DFT results

r2SCAN gives MoFe14Al (space group Cmmm) an ωp of 3.29 eV, an RMS Fermi velocity of 3.01 ×10⁵ m/s, a ρ·λ of 15.9 ×10⁻¹⁶ Ω m², a plasma frequency along the direction where it is lowest of 2.41 eV, a largest principal value of ωp of 3.70 eV and a resistivity–mean free path product along the best axis of 12.6 ×10⁻¹⁶ Ω m².